Simulation summary

Li$_{2}$CdGe (Fm$\bar{3}$m, no. 225) by r2SCAN meta-GGA → E_above_hull 77 meV atom⁻¹, cohesive energy per atom 2.28 eV atom⁻¹, electronic DOS g(E$_{F}$) 0.32 per eV per atom, γ$_{bare}$ 2.96 mJ/(mol K²), crystal density 5.08 g/cm3
La$_{2}$YS$_{3}$ (P$\bar{3}$m1, no. 164) by r2SCAN meta-GGA → E_above_hull 3 meV atom⁻¹, cohesive energy per atom 5.85 eV atom⁻¹, electronic DOS g(E$_{F}$) 0.53 per eV per atom, γ$_{bare}$ 7.50 mJ/(mol K²), crystal density 5.34 g/cm3
SrZn$_{5}$ (P6/mmm, no. 191) by r2SCAN meta-GGA → E_above_hull 27 meV atom⁻¹, cohesive energy per atom 1.76 eV atom⁻¹, electronic DOS g(E$_{F}$) 0.33 per eV per atom, γ$_{bare}$ 4.62 mJ/(mol K²), crystal density 6.31 g/cm3
PtAuZn2 (P4/mmm) by r2SCAN meta-GGA → E_above_hull 15 meV atom⁻¹, cohesive energy per atom 3.43 eV atom⁻¹, electronic DOS g(E$_{F}$) 0.30 per eV per atom, γ$_{bare}$ 2.80 mJ/(mol K²), crystal density 14.54 g/cm3, formation enthalpy with spin-orbit coupling -0.405 eV atom⁻¹
Au$_{7}$Bi$_{2}$ (R$\bar{3}$m, no. 166) by r2SCAN meta-GGA → E_above_hull 47 meV atom⁻¹, cohesive energy per atom 3.13 eV atom⁻¹, electronic DOS g(E$_{F}$) 0.18 per eV per atom, γ$_{bare}$ 3.87 mJ/(mol K²), crystal density 15.66 g/cm3, formation enthalpy with spin-orbit coupling 0.063 eV atom⁻¹
Ba$_{2}$Co$_{2}$As$_{2}$N (P$\bar{1}$, no. 2) by r2SCAN meta-GGA → E_above_hull 4 meV atom⁻¹, cohesive energy per atom 4.18 eV atom⁻¹, electronic DOS g(E$_{F}$) 0.34 per eV per atom, γ$_{bare}$ 5.60 mJ/(mol K²), crystal density 6.19 g/cm3
V$_{6}$PdGe (Pm$\bar{3}$, no. 200) by r2SCAN meta-GGA → E_above_hull 28 meV atom⁻¹, cohesive energy per atom 4.75 eV atom⁻¹, electronic DOS g(E$_{F}$) 1.15 per eV per atom, γ$_{bare}$ 21.68 mJ/(mol K²), crystal density 7.33 g/cm3
FeCoSi (P63/mmc) by r2SCAN meta-GGA → E_above_hull 142 meV atom⁻¹, cohesive energy per atom 4.93 eV atom⁻¹, electronic DOS g(E$_{F}$) 0.63 per eV per atom, γ$_{bare}$ 4.47 mJ/(mol K²), crystal density 7.12 g/cm3
MnZrSnSe3 (Cmcm) by r2SCAN+rVV10 → E_above_hull 190 meV atom⁻¹, cohesive energy per atom 4.41 eV atom⁻¹, electronic DOS g(E$_{F}$) 0.22 per eV per atom, γ$_{bare}$ 3.12 mJ/(mol K²), crystal density 6.15 g/cm3, formation enthalpy with spin-orbit coupling -0.902 eV atom⁻¹
MgNiGa$_{6}$ (R$\bar{3}$m, no. 166) by r2SCAN meta-GGA → E_above_hull 128 meV atom⁻¹, cohesive energy per atom 3.00 eV atom⁻¹, electronic DOS g(E$_{F}$) 0.30 per eV per atom, γ$_{bare}$ 5.68 mJ/(mol K²), crystal density 5.87 g/cm3
Ba$_{2}$GaSn$_{2}$ (Amm2, no. 38) by r2SCAN meta-GGA → E_above_hull 112 meV atom⁻¹, cohesive energy per atom 3.32 eV atom⁻¹, electronic DOS g(E$_{F}$) 0.43 per eV per atom, γ$_{bare}$ 5.05 mJ/(mol K²), crystal density 5.60 g/cm3, formation enthalpy with spin-orbit coupling -0.633 eV atom⁻¹
Mg$_{2}$Zn$_{6}$Ga (P$\bar{3}$m1, no. 164) by r2SCAN meta-GGA → E_above_hull 55 meV atom⁻¹, cohesive energy per atom 1.74 eV atom⁻¹, electronic DOS g(E$_{F}$) 0.21 per eV per atom, γ$_{bare}$ 4.41 mJ/(mol K²), crystal density 5.77 g/cm3